DFT results

1. Al$_{3}$MnSc$_{2}$ [P6$_{3}$/mmc, #194]: DFT-r2SCAN real part of the dielectric function at 633 nm -2.4, imaginary part of the relative permittivity at 633 nm 21